Simulation summary

With DFT (PBEsol), we obtain for Pt (space group Fm-3m) a unit cell volume of 60.08 Å³, a number of atoms in the cell of 4 and a volume per atom of 15.02 Å³. Calculations on Al4IrYSi2 (space group P4/mmm, no. 123) with DFT-LDA yield a unit cell volume of 136.9 Å³, a number of formula units Z of 1 and a volume per atom of 17.11 Å³.